DFT results

## cubic AlPt7 (Fm-3m)
r2SCAN results
density: 19.20 g/cm³
energy above competing phases: 27 meV/atom
cohesive energy: 5.77 eV/atom
states at Fermi level: 1.16 per eV per atom

## tetragonal Mg2MnRh3 (P4/mmm)
r2SCAN results
lattice constant a: 3.063 Å
lattice constant c: 9.236 Å

## orthorhombic Ni3Se8Ta2 (Pbam)
r2SCAN results
bulk modulus: 32 GPa

## triclinic CuFS (P-1)
r2SCAN results
energy of formation: -0.96 eV per atom

## orthorhombic B2LaRhRu2 (Cmmm)
r2SCAN results
calculated band gap: 0.00 eV

## rhombohedral B6BrK3O10 (R3m)
r2SCAN results
shear modulus: 37.2 GPa
Young's modulus: 91.9 GPa
Poisson ratio: 0.24
density: 2.68 g/cm³
hydrostatic bulk modulus: 55.0 GPa
universal anisotropy index: 1.7

## Zr5Ru3 (P4/mmm)
r2SCAN results
remark: without LO-TO splitting
top optical phonon: 250 cm⁻¹

## orthorhombic Ag3In3Zr2 (Pmmm)
r2SCAN results
absorption of a small sphere in water (400 to 700 nm): 15 μm²/μm³
absorption of a small sphere in water (700 to 1350 nm): 8.2 μm²/μm³

## Y2NiPtGa4 (Amm2)
r2SCAN results
energy of formation: -0.84 eV per atom

## tetragonal BaFeP (P4/nmm)
r2SCAN+rVV10 results
nearest neighbours (Fe–P): 2.32 Å
nearest neighbours (Ba–P): 3.23 Å

## triclinic C12H36Cl12O6S6Tc3 (P-1), under 3 GPa
r2SCAN+rVV10 results
longest distance from Cl to its first shell of neighbours: 2.765 Å
change in volume: -14.56 %

## Fe2Ge8As3P5 (P1)
HSE06 results
calculated band gap: 1.64 eV

## Ga7AlSb8 (F-43m), interstitial Sb
HSE06 results
transition level above valence band (+1/0): 0.24 eV
transition level below conduction band (+1/0): 0.69 eV
transition level above valence band (0/-1): 0.76 eV
transition level below conduction band (0/-1): 0.17 eV

## cubic BeSe4Zn3 (P-43m), free carriers (electrons)
HSE06 with spin–orbit coupling results
Seebeck coefficient at 900 K (doping 1e+18 per cm³): -408 μV/K
Seebeck coefficient at 900 K (doping 1e+19 per cm³): -218 μV/K
Seebeck coefficient at 900 K (doping 1e+20 per cm³): -78 μV/K

## tetragonal AlGaPbS4 (P4/nbm)
r2SCAN results
lowest optical phonon at the zone centre (negative if imaginary): 18.93 cm⁻¹

## monoclinic As6Ca3YZr2 (C2/m)
r2SCAN results
remark: metallic, and in good metals electrons carry most of the heat
bulk over shear modulus: 1.69
longitudinal sound speed: 5.12 km/s
transverse sound speed: 2.95 km/s
mean sound speed: 3.27 km/s
Debye temperature: 338 K
minimum lattice thermal conductivity: 0.74 W/(m K)